formula; space group; system; method; T_N (fit to magnetic configurations) [K]; observed
CdCl2-type cobalt chloride; -; transition: Néel; r2SCAN+U+rVV10 fit to orders, Monte Carlo; 20; Néel temperature 25 K (hexagonal layer, weighted mean of several measurement methods)
orthorhombic lanthanum ferrite; -; -; r2SCAN+U fit to orders, Monte Carlo; 612; Néel temperature 738 K
KCoO2; I-42d; -; r2SCAN+U+rVV10 fit to orders, Monte Carlo; 693; -
LiNiCoF6; P42nm; -; r2SCAN+U fit to orders, Monte Carlo; 95; -
manganese fluorosilicate (MnSiF6); P63/m; transition: Néel; r2SCAN+U fit to orders, Monte Carlo; 1; -
Fe2TeF4; I4/mmm; transition: Néel; r2SCAN+U fit to orders, Monte Carlo; 411; -
manganese sulfide (MnS); P42/mnm; -; r2SCAN+rVV10 fit to orders, Monte Carlo; 242; MnS (α, Fm-3m): Néel temperature 160 K (approximate)
K2CoO3; Cmcm; transition: Néel; r2SCAN+U fit to orders, Monte Carlo; 55; -
hematite (ferric oxide); -; -; r2SCAN+U fit to orders, Monte Carlo; 784; Néel temperature 956 K (α, Mössbauer spectroscopy)